Computed values

Compound; Symmetry; Theory; Sommerfeld coefficient γ [mJ/(mol K²)]
AuVZr2; P4/mmm, No. 123; PBEsol+DMFT; 19.676